DFT results

Mn10Tb3Na23O36 in P1 by r2SCAN+U → conventional cell volume 788.4 Å³, number of formula units Z 1, volume per atom 10.95 Å³
Ga2NiMg6 in P-62m by DFT (PBEsol) → unit cell volume 166.8 Å³, number of formula units Z 1
AgPdO2 in P2/m by MACE-MPA-0 (machine-learned potential) → cell volume V 110.4 Å³, number of atoms in the cell 8
Ta4Ba5O14 in C2/m by DFT (r2SCAN) → unit cell volume (Z = 4) 1427 Å³
InScN2 in R-3m by MACE-MPA-0 (machine-learned potential) → unit cell volume (hexagonal axes) 146.1 Å³, number of formula units Z 3, volume per atom 12.17 Å³
ScLaO3 in R-3 by DFT (r2SCAN) → unit cell volume (hexagonal axes) 430.8 Å³, number of atoms in the cell 30
BeRu4Ta2As in P4/mmm by DFT (r2SCAN) → conventional cell volume (Z = 1) 113.4 Å³, volume per atom 14.17 Å³
La2Te3 in R-3c by PET-MAD-S 1.6 (machine-learned potential) → volume of the conventional unit cell (hexagonal axes) 1244 Å³, number of atoms in the cell 30, volume per atom 41.45 Å³
CrTiV2O6 in R3 by r2SCAN+U → volume of the unit cell (hexagonal axes) 304.5 Å³, number of atoms in the cell 30
Y6TeO12 in R-3 by DFT (r2SCAN) → unit cell volume (hexagonal axes, 57 atoms) 774.1 Å³
C13H14N2O3S in P-1 by r2SCAN+rVV10 → volume of the conventional unit cell (66 atoms) 617.8 Å³
Cu6SrAs4 in P-6m2 by optB86b-vdW → cell volume (Z = 1) 177.1 Å³
CrPTe3 in C2/m by rev-vdW-DF2 → conventional cell volume (20 atoms) 539.4 Å³, volume per atom 26.97 Å³
W4Sr9O21 in R-3c by DFT (r2SCAN) → cell volume (hexagonal axes) 2999 Å³, number of formula units Z 6
AuYGe in P63mc by PBE0 → unit cell volume 124.6 Å³, number of formula units Z 2, volume per atom 20.77 Å³
Ga4Ni4ScMgLa2 in C2/m by PET-OMat-S (machine-learned potential) → unit cell volume 443.3 Å³, number of atoms in the cell 24
NbNaTe2 in P-6m2 by r2SCAN+rVV10 → unit cell volume (4 atoms) 101.5 Å³
Ti2GeO6 in C2 by hybrid DFT (HSE06) → unit cell volume 320.6 Å³, number of atoms in the cell 18, volume per atom 17.81 Å³
γ′-AlCu3 by DFT (PBE) → unit cell volume 99.99 Å³, number of atoms in the cell 8
RhTbP in P-6m2 by DFT (r2SCAN) → unit cell volume 55.80 Å³, number of atoms in the cell 3
MoFe4 in I4/mmm by PET-OMat-S (machine-learned potential) → unit cell volume 123.2 Å³, number of atoms in the cell 10
BiTaO5 in C2/c by PET-OMat-S (machine-learned potential) → conventional cell volume 500.6 Å³, number of atoms in the cell 28
YP2 in Pnma by DFT (r2SCAN) → unit cell volume 228.6 Å³, number of formula units Z 4
SbB3N4 in Cm by PET-OMat-S (machine-learned potential) → cell volume V (Z = 2) 162.1 Å³, volume per atom 10.13 Å³
O3-type CrNaO2 by DFT (r2SCAN) (remark: not the ground state) → unit-cell volume (hexagonal axes, 12 atoms) 122.0 Å³, volume per atom 10.17 Å³
NiPdIn2 in P4/mmm by PET-OMat-S (machine-learned potential) → cell volume V 67.81 Å³, number of atoms in the cell 4
Y2CrMnO6 in P21/c by hybrid DFT (HSE06) (remark: not the ground state) → unit cell volume (20 atoms) 220.3 Å³
Al6IrLa in P4/mmm by DFT (LDA) → volume of the conventional unit cell 150.3 Å³, number of formula units Z 1
AlGaP2 in P-4m2 by PET-MAD-S 1.6 (machine-learned potential) → volume of the unit cell 81.56 Å³, number of formula units Z 1
SnGe4Si in Imm2 by hybrid DFT (HSE06) → unit cell volume 291.5 Å³, number of atoms in the cell 12
GaIn2AlP3Sb in Pm by DFT (LDA) → cell volume 194.1 Å³, number of atoms in the cell 8
IrPdTe6 in R-3 by r2SCAN+rVV10 → cell volume (hexagonal axes) 606.2 Å³, number of atoms in the cell 24